Computed values

Q: What does GFN1-xTB (tight binding) give for the tin germanide SnGe in P6$_3$/mmc (remark: doubtful: it relaxed to a cell whose proportions differ from the given one's by over 8%)?
A: The unit-cell volume is 85.89 Å³ and the number of atoms in the cell is 4.

Q: What does DFT-PBEsol give for CaCo2Ge2 in Fmmm (remark: doubtful: it relaxed to a cell whose proportions differ from the given one's by over 8%)?
A: The unit-cell volume (Z = 4) is 312.6 Å³.

Q: What does DFT-r2SCAN give for Gd$_2$La$_2$Si$_2$O$_7$S$_3$ in I4$_1$/amd?
A: The unit-cell volume (128 atoms) is 2020 Å³.

Task: estimate the DFT-r2SCAN result for the titanium selenide TiSe$_2$ in P2$_1$/c.
Answer: unit-cell volume 252.4 Å³ and number of atoms in the cell 12

Q: What does DFT-r2SCAN give for CrMn$_2$Ni intermetallic in Fm-3m?
A: The unit-cell volume is 223.9 Å³, the number of atoms in the cell is 16 and the volume per atom is 14.00 Å³.

Q: What does r²SCAN+U give for CrTaO4 in Cmmm?
A: The unit-cell volume (12 atoms) is 130.3 Å³ and the volume per atom is 10.86 Å³.

Q: What does DFT-PBEsol give for HfAuZn$_4$ intermetallic in P6/mmm?
A: The unit-cell volume (6 atoms) is 92.36 Å³.

Q: What does r²SCAN+rVV10 give for the gallium telluride GaTe in C2/m?
A: The unit-cell volume (8 atoms) is 257.2 Å³ and the volume per atom is 32.15 Å³.

Task: estimate the r²SCAN+rVV10 result for Pm2TbIn3Se6 in C2/m.
Answer: unit-cell volume 694.8 Å³ and number of formula units Z 2

Task: estimate the DFT-PBE result for cubic diamond (C).
Answer: unit-cell volume 45.69 Å³ and number of atoms in the cell 8

Task: estimate the DFT-PBEsol result for TiTaCu$_2$ intermetallic in Fm-3m.
Answer: unit-cell volume 228.5 Å³ and number of atoms in the cell 16

Task: estimate the r²SCAN+rVV10 result for PtSnO$_6$C in P6$_3$mc.
Answer: unit-cell volume (Z = 2) 240.3 Å³ and volume per atom 13.35 Å³

Q: What does r²SCAN+SOC give for VW3CN3 in Pmm2?
A: The unit-cell volume (8 atoms) is 78.74 Å³.

Task: estimate the DFT-r2SCAN result for SrGeB$_2$O$_6$ in P2$_1$/c.
Answer: unit-cell volume (40 atoms) 434.0 Å³

Task: estimate the DFT-r2SCAN result for Pu2NCl3 in Ibam.
Answer: unit-cell volume 549.8 Å³ and number of formula units Z 4

Task: estimate the DFT-HSE06 result for perovskite AlTi$_3$C.
Answer: unit-cell volume (Z = 1) 71.26 Å³

Task: estimate the MACE-MPA-0 (machine-learned potential) result for MoZn$_5$ intermetallic in Cmmm.
Answer: unit-cell volume (Z = 2) 172.8 Å³

Task: estimate the DFT-HSE06 result for the zirconium zinc cadmium nitride Zr$_4$ZnCdN in P-1.
Answer: unit-cell volume 261.3 Å³ and number of atoms in the cell 14

Q: What does PET-OMat-S (machine-learned potential) give for Ta2RuRh in Fm-3m?
A: The unit-cell volume is 258.5 Å³ and the number of atoms in the cell is 16.

Task: estimate the DFT-PBE result for HfSiO$_4$ in P-3m1.
Answer: unit-cell volume (12 atoms) 276.7 Å³ and volume per atom 23.06 Å³

Task: estimate the PET-OMat-S (machine-learned potential) result for Er$_2$CH$_2$ in I-4m2.
Answer: unit-cell volume (Z = 2) 209.7 Å³ and volume per atom 20.97 Å³

Q: What does DFT (LDA) give for the iron nitride Fe$_4$N in Pm-3m?
A: The unit-cell volume (5 atoms) is 48.44 Å³ and the volume per atom is 9.688 Å³.

Task: estimate the HSE06+D3 result for the lithium aluminum telluride LiAlTe$_2$ in Pna2$_1$.
Answer: unit-cell volume 449.0 Å³, number of formula units Z 4 and volume per atom 28.06 Å³

Q: What does DFT-PBEsol give for TaH in P4/nmm?
A: The unit-cell volume is 40.24 Å³, the number of formula units Z is 2 and the volume per atom is 10.06 Å³.